Calculated properties

r2SCAN+rVV10 gives a-SiB0.354C0.5N0.229 (2.307 g/cc) (remark: a learned potential made the glass) a vibrational entropy S_vib at 300 K of 1.54 k_B per atom and a zero point energy EZP of 96.7 meV atom⁻¹. r²SCAN predicts that IrCo5 (Cmmm) has a cohesive energy of 5.11 eV/atom, a density of states at the Fermi level of 0.77 per eV per atom, a bare electronic specific heat coefficient γ of 10.92 mJ/(mol K²), a density ρ of 11.59 g/cm^3 and a formation energy per atom including spin-orbit coupling of 0.019 eV/atom. r²SCAN predicts that BiTlP2S6 (P21) has a phonon entropy Sph(50 K) of 65 J/(mol K), a phonon entropy Sph(100 K) of 141 J/(mol K), a phonon entropy Sph(200 K) of 256 J/(mol K), a phonon entropy Sph(298 K) of 338 J/(mol K), a phonon entropy Sph(600 K) of 499 J/(mol K) and a phonon entropy Sph(1000 K) of 623 J/(mol K). PBEsol+DMFT gives AlNi7 (I4/mmm) a Sommerfeld coefficient γ of 81.52 mJ/(mol K²). r²SCAN gives PuNp3Li2S6 (C2/m) an E_above_hull of 34 meV atom⁻¹, a cohesive energy of 5.06 eV/atom, a density of states at the Fermi level of 0.27 per eV per atom, a bare electronic specific heat coefficient γ of 7.7 mJ/(mol K²), a density ρ of 7.24 g/cm^3 and a formation energy per atom including spin-orbit coupling of -1.894 eV/atom. r2SCAN+rVV10 gives Tl3NpTi2Te6 (C2/m) an E_above_hull of 42 meV atom⁻¹, a cohesive energy of 3.82 eV/atom, a density of states at the Fermi level of 0.03 per eV per atom, a bare electronic specific heat coefficient γ of 0.7 mJ/(mol K²), a density ρ of 7.56 g/cm^3 and a formation energy per atom including spin-orbit coupling of -0.688 eV/atom. r2SCAN+rVV10 predicts that PdPb2Cl6 (P21/c) has a CV,m at 50 K of 97.2 J/(mol K), a CV,m at 100 K of 159.3 J/(mol K), a CV,m at 200 K of 201.6 J/(mol K), a CV,m at 298 K of 213.3 J/(mol K), a CV,m at 600 K of 221.4 J/(mol K) and a CV,m at 1000 K of 223.2 J/(mol K). r2SCAN+rVV10 predicts that SrBa2Sb2 (P4/mbm) has an E_above_hull of 98 meV atom⁻¹, a cohesive energy of 3.58 eV/atom, a density of states at the Fermi level of 0.08 per eV per atom, a bare electronic specific heat coefficient γ of 0.90 mJ/(mol K²), a density ρ of 5.05 g/cm^3 and a formation energy per atom including spin-orbit coupling of -1.192 eV/atom. r²SCAN predicts that Co6V7 (R-3m) has an E_above_hull of 73 meV atom⁻¹, a cohesive energy of 4.78 eV/atom, a density of states at the Fermi level of 0.99 per eV per atom, a bare electronic specific heat coefficient γ of 30.2 mJ/(mol K²) and a density ρ of 7.74 g/cm^3. PBEsol+DMFT predicts that Ta3Rh (Pm-3n) has a Sommerfeld coefficient γ of 4.260 mJ/(mol K²). r²SCAN gives GaRh6Fe (C2/m) an E_above_hull of 55 meV atom⁻¹, a cohesive energy of 5.24 eV/atom, a density of states at the Fermi level of 0.73 per eV per atom, a bare electronic specific heat coefficient γ of 13.68 mJ/(mol K²) and a density ρ of 11.33 g/cm^3. r²SCAN gives antiperovskite InSc3B (Pm-3m) an E_above_hull of 83 meV atom⁻¹, a cohesive energy of 4.62 eV/atom, a density of states at the Fermi level of 0.83 per eV per atom, a bare electronic specific heat coefficient γ of 9.85 mJ/(mol K²) and a density ρ of 4.22 g/cm^3. PBEsol+DMFT gives Ni2In2Sb (P-3m1) a Sommerfeld coefficient γ of 7.640 mJ/(mol K²). GGA-PBEsol gives PdTa3 (Cmmm) a frequency of the lowest Γ-point optical mode (negative values denote imaginary frequencies) of 61.34 1/cm, a direction-averaged CLTE at 300 K of 7.286 ppm/K, a Grüneisen parameter at 300 K of 1.920, a Cp (300 K) of 100.08 J/(mol K) and an entropy at 298.15 K of 155.52 J/(mol K). r2SCAN, harmonic gives ZrSi2O6 (C2/c) an upper-to-lower edge frequency ratio of the lowest phonon band gap (r2SCAN, 1 if no gap) of 1.03, a zero-point vibrational energy (ZPVE) from the r2SCAN meta-GGA of 92.8 meV atom⁻¹ and a S_vib(298 K, r2SCAN) of 133.2 J/(mol K). r²SCAN predicts that Mo4Fe2C (Fd-3m) has an E_above_hull of 83 meV atom⁻¹, a cohesive energy of 5.61 eV/atom, a density of states at the Fermi level of 0.66 per eV per atom, a bare electronic specific heat coefficient γ of 10.92 mJ/(mol K²) and a density ρ of 9.24 g/cm^3.